Formula & Space group & Method & Result \\
\hline
Sc2Ni2Ge3 & Cmcm & r²SCAN & phonon-limited resistivity along the most conductive direction at 300 K 41.53 μΩ cm \\
Tb2PdSb4 & P-4m2 & r²SCAN & phonon-limited resistivity along the most conductive direction at 300 K 25.07 μΩ cm; resistivity anisotropy ρ_max/ρ_min 6.70; phonon-limited resistivity at 77 K from the Ziman formula (r2SCAN) 7.15 μΩ cm; r2SCAN phonon-limited TCR at 300 K 0.345 % per K; r2SCAN Drude scattering time τ at 300 K 8.2 fs; r2SCAN plasma frequency 4.14 eV \\